DFT results

Q: What does PBEsol+DMFT give for the (100) surface of NiPS (P21/c) (11.0 Å film)?
A: The electronic heat capacity coefficient is 6.978 mJ/(mol K²).